Computed values

[r2SCAN+rVV10] C16H16N2O4 in P-1: shortest H–N bond length = 1.01 Å, shortest H–O bond length = 1.02 Å, shortest C–H bond length = 1.08 Å, shortest C–O bond length = 1.26 Å, d_NN(C–C) = 1.38 Å